Computed values

According to r2SCAN with HSE06 band edges, N replacing O in Rh2O3(II)-type Al2O3 (8d (0.15, 0.39, 0.4), at the defect's most favourable chemical potentials) has a ΔHf (EF = E_VBM + Eg/2) of 2.43 eV. According to r2SCAN, Na2C2O4N8·3H2O (space group C2) has a powder SHG coefficient of 2.06 pm/V, a maximum SHG coefficient d for parallel pump and harmonic polarizations of 3.28 pm/V and a Miller's ratio of 0.321 pm/V. According to r2SCAN, Cd3N2 (space group P-3m1) has a mass density of 8.018 g/cm3, a mean nearest-neighbor separation of 2.323 Å, a cell parameter a of 3.684 Å, a cell parameter along the c axis of 6.436 Å and a mean distance between the Cd site and its first-shell neighbors of 2.413 Å. When Cd3N2 (Ia-3) is measured, the density is 7.67 g/cm³. At the r2SCAN level, the nickel tin antimonide NiSnSb (space group Pmn21) shows a worst-axis resistivity scaling figure of merit ρ0 × λ of 38.8 ×10⁻¹⁶ Ω m². According to r2SCAN+rVV10, the lead tin telluride PbSn7Te8 (space group Fm-3m) has a magnetic moment of 0.0 μ_B/atom. According to r2SCAN, Hf4FeCu (space group P4/mmm) has an intraband plasma frequency of 3.32 eV, a vF,rms of 3.30 ×10⁵ m/s, a bulk resistivity × electron mean free path of 16.3 ×10⁻¹⁶ Ω m², a lowest plasma frequency ωp of 1.98 eV, a maximum Drude plasma frequency of 3.81 eV and a resistivity scaling figure of merit ρλ for the best axis of 12.5 ×10⁻¹⁶ Ω m². According to r2SCAN+D3(BJ), the hafnium platinum sulfide Hf2PtS6 (space group R-3) has an elastic tensor component C33 of 34.74 GPa, an elastic tensor component C44 of 9.34 GPa and a νH of 0.271. According to r2SCAN, La3PdGe3 (space group C2/m) has an average Bader volume of La of 24.3 Å3, an average Bader volume of Pd of 23.9 Å3 and an average Bader volume of Ge of 26.9 Å3. At the r2SCAN shifted to the HSE06 gap level, Cs2Cu3PdF12 (space group R-3m) shows a refractive index extrapolated to infinite wavelength of 1.77, a high-frequency dielectric constant of 3.14, a n at 589 nm of 1.90, a long-wavelength refractive-index anisotropy of 0.151, a 589 nm birefringence of 0.265 and an Abbe's number of 5.5. At the r2SCAN level, the (110) surface of Cu3Ni4ScO12 (space group Im-3) shows a specific surface energy of 1.2 J/m². According to HSE06, In2AuAg (space group Fm-3m) (on the lattice of Mg2AuAg) has a calculated band gap Eg of 0.0 eV. At the HSE06 + SOC level, positive charge carriers (holes) in Li3O4Sb (space group P2/c) shows a peak τ-scaled power factor σS²/τ at 300 K of 24 ×10¹⁰ W/(m K² s), a peak τ-scaled power factor σS²/τ at 600 K of 43 ×10¹⁰ W/(m K² s) and a peak τ-scaled power factor σS²/τ at 900 K of 47 ×10¹⁰ W/(m K² s). According to r2SCAN, As4CdSi2Zn (space group I-4) has an atomic volume of 23 Å³ per atom. According to r2SCAN+rVV10, Sr5CaBi4 (space group C2/m) (remark: metallic, and in good metals electrons carry most of the heat) has a ratio of bulk to shear moduli (K/G) of 2.26, a longitudinal speed of sound of 2.79 km/s, a transverse sound velocity of 1.47 km/s, a mean sound velocity vm of 1.65 km/s, a Debye temperature θD of 144 K and a κph,min of 0.27 W/(m·K). According to DD-RSH-CAM, interstitial H in Ba2SeS (space group R-3m) has a (+1/−1) defect level above the top of the valence band of 2.41 eV and a (+1/−1) defect level below the bottom of the conduction band of 1.18 eV. According to EAM (force field), intermetallic TiCuAl4 (space group I4/mmm) has a lowest zone-centre optic mode frequency (negative when imaginary) of -115.9 cm⁻¹. At the r2SCAN+rVV10 with HSE06 band edges level, C on As's site in Ga5As3Se3 (space group Pmm2) (site 1c at 0.5 0 0.25, in the growth that favours it most) shows a ΔHf (EF = E_VBM + Eg/2) of 1.54 eV. According to r2SCAN, intermetallic La6Y5Mg (space group Immm) has a bulk modulus B of 31 GPa. At the HSE06 level, a (10-12) slab of IO6PbRb (space group P6322) (terminated by O over O, from the bulk band edges) shows a surface IP of 8.0 eV. According to PBEsol+SOC, Co2Ir2Ni (space group Cm) has a magnetic moment of 0.6 μ_B/atom. According to r2SCAN, Ga2K2O7Sb2 (space group P-3m1) has a shear modulus G of 22.0 GPa, a modulus of elasticity of 57.3 GPa, a Poisson coefficient of 0.30, a mass density of 4.04 g/cm3, a modulus of hydrostatic compression of 41.1 GPa and a universal anisotropy index A^U of 3.3. According to DD-RSH-CAM, Cl replacing O in pyrochlore Bi2O7Pt2 (Wyck. 48f, x/a = 0.42, y/b = 0.12, z/c = 0.12) (remark: further charges may be stable) has a (+1/0) defect level above the top of the valence band of 1.82 eV and a (+1/0) defect level below the bottom of the conduction band of 0.63 eV. At the HSE06 level, ZrTiFe2 (space group P4/mmm) shows a lowest zone-centre optic mode frequency (negative when imaginary) of 134.2 cm⁻¹. At the r2SCAN level, the platinum indium antimonide Pt8In2Sb (space group P4/mmm) shows an atomic volume of 17 Å³ per atom. At the r2SCAN with HSE06 band edges level, HfSi2 on Si(110), with segregated P (remark: this method failed its lab check) shows an electron Schottky barrier of 0.38 eV and a hole Schottky barrier of 0.74 eV. At the r2SCAN+rVV10 level, the (320) surface of NaPF6 (space group Fm-3m) shows a specific surface energy of 0.3 J/m². According to r2SCAN, N4SiTi6 (space group Cmcm) has a mass density of 5.05 g/cm3, an E_compound − E_competing phases of 35 meV/atom, a cohesive energy of 6.34 eV per atom and a DOS at the Fermi level of 0.54 per eV per atom. At the r2SCAN level, intermetallic Sr2ZnSn3 (space group P63/mmc) shows a reflectivity (450 nm) of 55 %, a reflectivity (550 nm) of 54 %, a reflectivity (633 nm) of 55 % and a reflectivity (650 nm) of 55 %. At the LDA level, CdPb2S2Se (space group I4/mmm) shows an elastic tensor component C33 of 148.4 GPa, an elastic tensor component C44 of 15.90 GPa and a νH of 0.302. According to r2SCAN, Al3NO3 (space group R-3m) (calculated at 300 K) has an ω at 50% κph accumulation of 143 cm⁻¹ and an ω at 90% κph accumulation of 351 cm⁻¹. According to PBEsol, CrS (space group P63/mmc) (remark: not the ground state) has a lowest zone-centre optic mode frequency (negative when imaginary) of 190.3 cm⁻¹. According to r2SCAN, the sodium lanthanum thallium telluride NaLa2TlTe4 (space group P2/m) has a lowest zone-centre optic mode frequency (negative when imaginary) of 37.58 cm⁻¹.